Na2AgSb [Cmcm] by r²SCAN+rVV10 shifted to the HSE06 gap -> refractive index at 589 nm (along a) 3.38, refractive index at 589 nm (along b) 5.20, refractive index at 589 nm (along c) 3.52
NaTl3Np3S8 [R-3m] by r²SCAN+rVV10 shifted to the HSE06 gap -> refractive index at 589 nm (across c) 2.86, refractive index at 589 nm (along c) 2.68
PbAlBrCl4 [C2/m] by r²SCAN+rVV10 shifted to the HSE06 gap -> refractive index at 589 nm (along b) 1.78, refractive index at 589 nm (at 22° from a) 1.83, refractive index at 589 nm (at 44° from c) 1.87
Ca2FeAl2Si3O12(OH) [P21/m] by r²SCAN+U shifted to the HSE06 gap -> refractive index at 589 nm (at 12° from c) 1.73, refractive index at 589 nm (along b) 1.75, refractive index at 589 nm (at 38° from a) 1.77; vs expt.: refractive index = 1.768 (epidote, at 589 nm, middle principal value)
MoBr3 [P63/mcm] by r²SCAN+U+rVV10 shifted to the HSE06 gap -> refractive index at 589 nm (across c) 2.23, refractive index at 589 nm (along c) 2.45
Rb2LiIrH6 [P-3m1] by r²SCAN shifted to the HSE06 gap -> refractive index at 589 nm (across c) 1.78, refractive index at 589 nm (along c) 1.81
ZnAl2Te4 [I-4] by r²SCAN+rVV10 shifted to the HSE06 gap -> refractive index at 589 nm (across c) 2.96, refractive index at 589 nm (along c) 2.98
C11H18Cl3N2NbO2 [P-1] by r²SCAN+rVV10 shifted to the HSE06 gap -> refractive index at 589 nm (at 30° from a) 1.67, refractive index at 589 nm (at 56° from c) 1.86, refractive index at 589 nm (at 47° from c) 2.11
BaGeAs2 [C2/c] by r²SCAN+rVV10 shifted to the HSE06 gap -> refractive index at 589 nm (nearly perpendicular to the ab plane) 3.80, refractive index at 589 nm (at 6° from a) 4.16, refractive index at 589 nm (along b) 4.18
LiIrTl2H6 [P-3m1] by r²SCAN shifted to the HSE06 gap -> refractive index at 589 nm (across c) 2.54, refractive index at 589 nm (along c) 2.40
C12H34Cl2N2O2 [P-1] by r²SCAN+rVV10 shifted to the HSE06 gap -> refractive index at 589 nm (at 26° from a) 1.58, refractive index at 589 nm (at 22° from c) 1.59, refractive index at 589 nm (at 45° from b) 1.59
BaV2O6 [C2/m] by r²SCAN shifted to the HSE06 gap -> refractive index at 589 nm (along b) 1.92, refractive index at 589 nm (at 10° from c) 1.97, refractive index at 589 nm (at 23° from a) 2.07